RhNi2Zn3 (P4/mmm)
functional: r²SCAN
ΔH<sub>f</sub>: -0.32 eV atom⁻¹

Cu4CdZnSn2S8 (P-42m), Tb on Cd's site, in the growth that favours it most
functional: r2SCAN with HSE06 band edges
formation energy with the Fermi level at midgap: 1.14 eV

BaNiIrO<sub>6</sub> (barium nickel iridium oxide) (#149)
functional: r2SCAN+U
∂E<sub>g</sub>/∂p: -6.7 meV/GPa
theoretical band-gap deformation potential dE_g/d ln V: 0.69 eV
theoretical slope of the minimum direct gap vs. ln(V/V<sub>0</sub>): 0.60 eV
fractional change in magnetic moment per fractional change in volume: 0.21
bulk modulus (K): 103 GPa

CoPtNi<sub>2</sub>Si<sub>4</sub> (cobalt platinum nickel silicide) (#38), Amm2 site ordering, fraction of unlike pairs = 50%
functional: SG4
D(E) averaged from about 0.4 eV below to about 0.4 eV above E<sub>F</sub>: 0.368 states/eV per atom
configurational energy relative to the ordered I4mm structure containing 100% unlike pairs: -18.73 meV per atom